r2SCAN gives IrF3 (R-3c) a cell volume (hexagonal axes) of 291.6 Å³, a number of atoms in the cell of 24 and a volume per atom of 12.15 Å³. r2SCAN predicts that A15 SnNb₃ has a unit-cell volume (8 atoms) of 149.2 Å³. r²SCAN+U predicts that CaCoGeO4 (Pnma) has a cell volume V of 361.5 Å³ and a number of atoms in the cell of 28. r2SCAN gives In₃TaHf₄ (I4/mmm, no. 139) a conventional cell volume (16 atoms) of 336.0 Å³. r²SCAN+rVV10 predicts that Tl₂RbSbF₆ (Cm, no. 8) has a unit cell volume of 396.4 Å³, a number of formula units Z of 2 and a volume per atom of 19.82 Å³. PBE gives InTlK₂ (F4̄3m, no. 216) a volume of the unit cell of 551.0 Å³ and a number of formula units Z of 4. r²SCAN+rVV10 gives C12H10HgSe2 (P21/c) a conventional cell volume (Z = 2) of 571.5 Å³ and a volume per atom of 11.43 Å³. rev-vdW-DF2 predicts that In₂SbCl (P6̄m2, no. 187) has a unit cell volume of 255.4 Å³, a number of formula units Z of 2 and a volume per atom of 31.92 Å³. SevenNet-l3i5 (machine-learned potential) predicts that InCuCs₂Br₆ (P4/mmm, no. 123) has a volume of the conventional unit cell (10 atoms) of 337.2 Å³ and a volume per atom of 33.72 Å³. PBE+D3 gives Sr-åkermanite (MgSr₂Si₂O₇) (P4̄2₁m, no. 113) a conventional cell volume (Z = 2) of 333.1 Å³ and a volume per atom of 13.88 Å³. r2SCAN gives huntite (CaMg₃C₄O₁₂) a volume of the unit cell (hexagonal axes) of 608.4 Å³ and a number of atoms in the cell of 60. r2SCAN gives RbK₂C₂O₆ (R3̄m, no. 166) a unit cell volume (hexagonal axes, Z = 3) of 572.2 Å³ and a volume per atom of 17.34 Å³.